First-principles data

Cl2LaNpO2 (P4mm, tetragonal) by r2SCAN+U → energy above the convex hull 3 meV atom⁻¹, crystal density 6.91 g/cc
CeCoH8Li2 (P-3m1, trigonal) by DFT-r2SCAN → energy above the convex hull 0.0 meV atom⁻¹, cohesive energy per atom 3.00 eV per atom, crystal density 3.65 g/cc
CaCo(SeO4)2 (R-3) by r2SCAN+U → energy above the convex hull 94 meV atom⁻¹, crystal density 4.37 g/cc
V2CoIrSi2 (Pm) by DFT-r2SCAN → energy above the convex hull 65 meV atom⁻¹, cohesive energy per atom 5.69 eV per atom, crystal density 7.92 g/cc, DFT+SOC formation energy -0.604 eV per atom
Ni2O10P2U (C2/m, monoclinic) by r2SCAN+U → energy above the convex hull 0.0 meV atom⁻¹, crystal density 5.13 g/cc
RbSm(CO3)2 (C2/c) by DFT-r2SCAN (remark: 4f levels left out) → energy above the convex hull 0.0 meV atom⁻¹, crystal density 4.19 g/cc
Br5Cs2FTc (I4mm, tetragonal) by r2SCAN+rVV10 → energy above the convex hull 35 meV atom⁻¹, cohesive energy per atom 3.42 eV per atom, crystal density 4.45 g/cc
CuK4NaO2S (P4/mmm, tetragonal) by r2SCAN+rVV10 → energy above the convex hull 38 meV atom⁻¹, cohesive energy per atom 3.18 eV per atom, crystal density 2.29 g/cc
Cl12Mn5Na (C2/m, monoclinic) by r2SCAN+U+rVV10 → energy above the convex hull 10 meV atom⁻¹, crystal density 2.91 g/cc
CrH6LiNa2 (Fm-3m, cubic) by DFT-r2SCAN → energy above the convex hull 0.0 meV atom⁻¹, cohesive energy per atom 2.43 eV per atom, crystal density 1.89 g/cc
CoF12Os2 (P-1, triclinic) by r2SCAN+U+rVV10 → energy above the convex hull 0.0 meV atom⁻¹, crystal density 5.82 g/cc, DFT+SOC formation energy -2.058 eV per atom
LiH2PO3 (Pna21) by DFT-r2SCAN → energy above the convex hull 2 meV atom⁻¹, cohesive energy per atom 4.36 eV per atom, crystal density 2.03 g/cc [expt.: density = 2.02 g/cm³ (single crystal)]
Ba2MnO7Si2 (P4_2/mnm, tetragonal) by r2SCAN+U → energy above the convex hull 7 meV atom⁻¹, crystal density 4.40 g/cc
Cl6LiNpTl (P-31c, trigonal) by r2SCAN+rVV10 → energy above the convex hull 16 meV atom⁻¹, cohesive energy per atom 3.84 eV per atom, crystal density 4.14 g/cc, DFT+SOC formation energy -1.950 eV per atom
AtBr2Fr (R-3m, rhombohedral) by r2SCAN+rVV10 → energy above the convex hull 0.0 meV atom⁻¹, crystal density 6.05 g/cc, DFT+SOC formation energy -1.147 eV per atom
AgK3P2Rb2 (P6_3/mmc, hexagonal) by r2SCAN+rVV10 → energy above the convex hull 25 meV atom⁻¹, cohesive energy per atom 2.20 eV per atom, crystal density 2.81 g/cc
AuCsPuTe3 (P2_1/m, monoclinic) by r2SCAN+rVV10 → energy above the convex hull 0.0 meV atom⁻¹, cohesive energy per atom 3.66 eV per atom, crystal density 7.56 g/cc
C18H12Br2F4N2 (P-1) by r2SCAN+rVV10 → energy above the convex hull 342 meV atom⁻¹, cohesive energy per atom 5.01 eV per atom, crystal density 1.90 g/cc
nickelbischofite (NiCl2·6H2O) by r2SCAN+U+rVV10 → energy above the convex hull 0.0 meV atom⁻¹, crystal density 2.07 g/cc [expt.: density = 1.921 g/cm³ (296 K)]
Na5O5V (Pbcm, orthorhombic) by DFT-r2SCAN → energy above the convex hull 0.0 meV atom⁻¹, cohesive energy per atom 4.29 eV per atom, crystal density 2.72 g/cc
AgGaO4Si (I-4, tetragonal) by DFT-r2SCAN → energy above the convex hull 48 meV atom⁻¹, cohesive energy per atom 5.17 eV per atom, crystal density 4.58 g/cc
F5PbPd (C2/c, monoclinic) by DFT-r2SCAN → energy above the convex hull 15 meV atom⁻¹, cohesive energy per atom 3.57 eV per atom, crystal density 6.64 g/cc, DFT+SOC formation energy -1.897 eV per atom
rhombohedral K2O3Sn2 by DFT-r2SCAN → energy above the convex hull 5 meV atom⁻¹, cohesive energy per atom 3.98 eV per atom, crystal density 4.05 g/cc, DFT+SOC formation energy -1.580 eV per atom [expt.: density = 3.98 g/cm³ (rhombohedral)]
Ag2PdO2 (C2/m) by DFT-r2SCAN → energy above the convex hull 49 meV atom⁻¹, cohesive energy per atom 3.41 eV per atom, crystal density 8.68 g/cc